Simulation summary

Within r2SCAN+U, Li$_{2}$PuF$_{8}$ [I4/mmm] is found to have a local magnetic moment on Pu of 2.08 μB and a local magnetic moment on F of -0.05 μB.
Within r2SCAN, PuAm2O6 [P-3m1] is found to have a local magnetic moment on Pu of 3.43 μB and a local magnetic moment on Am of 4.96 μB.
Fe3Ta2S8 [Pbam] was studied in r2SCAN, where its local magnetic moment on Ta equals -0.16 μB.
Within r2SCAN+rVV10, C14H26CuO20S2 [P-1] is found to have a local magnetic moment on Cu of 0.75 μB.
Within r2SCAN, BaMg$_{3}$Au [Pm-3m] is found to have a local magnetic moment on Ba of 0.21 μB and a local magnetic moment on Au of 0.05 μB.
Within r2SCAN, RbK2CeF8 [I-4m2] is found to have a local magnetic moment on Ce of -0.04 μB and a local magnetic moment on F of 0.13 μB.
SrFe$_{3}$Si$_{2}$ [P6$_{3}$/mmc] was studied in r2SCAN, where its local magnetic moment on Sr equals -0.05 μB and its local magnetic moment on Si equals -0.06 μB.
Tl$_{3}$NpBr$_{2}$F$_{6}$ [P-3m1] was studied in r2SCAN, where its local magnetic moment on Np equals 1.78 μB.
Nb$_{2}$FeNi$_{9}$ [P4/mmm] was studied in r2SCAN, where its local magnetic moment on Fe equals 3.28 μB.
Ti2MnCo3 [P63/mmc] was studied in r2SCAN, where its local magnetic moment on Ti equals -0.84 μB, its local magnetic moment on Mn equals 2.69 μB and its local magnetic moment on Co equals 1.37 μB.
Within r2SCAN+U, rutile CrO$_{2}$ [P4$_{2}$/mnm] is found to have a local magnetic moment on Cr of 1.91 μB and a local magnetic moment on O of -0.16 μB.
InCrSe$_{2}$ [R3m] was studied in r2SCAN, where its local magnetic moment on Cr equals 3.00 μB.
Within r2SCAN, Ba$_{2}$MgPtO$_{6}$ [Fm-3m] is found to have a local magnetic moment on Pt of 0.57 μB and a local magnetic moment on O of 0.19 μB.
Within r2SCAN+rVV10, Cs$_{2}$AmBr$_{5}$ [Pnma] is found to have a local magnetic moment on Am of 5.82 μB.
ScFe$_{10}$Si$_{2}$ [Immm] was studied in r2SCAN, where its local magnetic moment on Sc equals -0.49 μB and its local magnetic moment on Si equals -0.11 μB.
Within r2SCAN, Ti$_{4}$CrAl$_{3}$ [P4/mmm] is found to have a local magnetic moment on Cr of -0.88 μB.